Computed values

- AuErMg (space group P$\bar{6}$2m, no. 189): r²SCAN formation energy -0.7 eV per atom
- BaPtSi$_{2}$Sn (space group I4mm, no. 107): r²SCAN mean interband ε2 from 800 to 2500 nm 26
- Ag$_{2}$AlBO$_{4}$ (space group I$\bar{4}$, no. 82), 600 K: r²SCAN frequency below which heat is carried in 100 nm grains (50%) 164 cm-1, frequency below which heat is carried in 100 nm grains (90%) 450 cm-1
- AgAuBa$_{2}$Zn (space group P2$_{1}$/m, no. 11): r²SCAN formation energy -0.4 eV per atom
- MoPt2-type Pt$_{2}$W, Ag$_{\mathrm{W}}$, 1 of 9 replaced: PET-OMAD-S (machine-learned potential) substitution energy 1.5 eV
- ordered GeTe$_{0.8}$Se$_{0.2}$ (space group C2/m, no. 12), conduction electrons: r2SCAN+SOC (remark: The undoped crystal's own electrons and holes change the coefficient by 10 μV/K or more up to 10¹⁸ per cm³ at 300 K, up to 10¹⁹ at 600 K and up to 10²⁰ at 900 K, and the second set's often at heavier doping and lower temperature too. Those values, of which some even have their sign reversed, hang on the gap, and on giving electrons and holes the same relaxation time. r2SCAN usually makes a gap too narrow. HSE06 gives these bands a gap of 0.28 eV) Seebeck coefficient at 300 K (doping 1e+20 per cm³) -124 μV/K, Seebeck coefficient at 300 K (doping 1e+21 per cm³) -56 μV/K
- O$_{8}$V$_{3}$Zn$_{2}$ (space group P1, no. 1): r2SCAN+U and HSE06 highest polar longitudinal frequency 831 cm-1
- amorphous Al$_{0.39}$Si$_{0.39}$La$_{0.22}$O$_{0.956}$N$_{0.493}$: r²SCAN (remark: a learned potential made the glass) formation energy -2.518 eV/atom
- trigonal Cs$_{2}$PtC$_{2}$(11$\bar{2}$0)/orthorhombic Ca$_{2}$Sn(100): r2SCAN+rVV10 with HSE06 band edges valence offset (film less substrate) -1.40 eV, conduction offset (film less substrate) -0.26 eV
- MoSi$_{2}$N$_{4}$/MoSTe bilayer: HSE06 with r2SCAN's spin-orbit shift computed lower sheet's gap 1.49 eV, computed upper sheet's gap 2.40 eV
- SnTa$_{2}$ (space group I4/mmm, no. 139): r²SCAN states at Fermi level with spin-orbit coupling 0.40 per eV per atom
- LuMoO$_{4}$ (space group C2/c, no. 15): r2SCAN, quasi-harmonic to first order mean linear thermal expansion at 300 K by r2SCAN 7.1 10⁻⁶/K, mean linear thermal expansion from 300 to 1000 K by r2SCAN 8.1 10⁻⁶/K, mean Grüneisen parameter at 300 K by r2SCAN 1.32, thermal pressure coefficient at 300 K by r2SCAN 3.57 MPa/K
- AgAu$_{14}$Mg (space group P4/mmm, no. 123): r²SCAN wavelength (dip in reflectance) 480 nm, reflectance (dip in reflectance) 40 %
- PbSnSe2 (space group P4/mmm): r2SCAN+rVV10 sunlight absorbed by an opaque piece 47 %, daylight through a 10 nm film 12 %, width of hyperbolic range 0.00 eV, mean interband ε2 from 800 to 2500 nm 11
- EuScSb (space group I4/mmm): r2SCAN+rVV10 sizes of spin moments (with spin-orbit coupling, Eu) 6.93 μB, sizes of spin moments (with spin-orbit coupling, Sc) 0.47 μB, net spin moment (with spin-orbit coupling) 8.05 μB per formula unit
- GaSiAsS (space group P3m1): r2SCAN+rVV10 rms displacement at 298 K (S, c) 0.123 Å, rms displacement at 298 K (S, perpendicular to c) 0.092 Å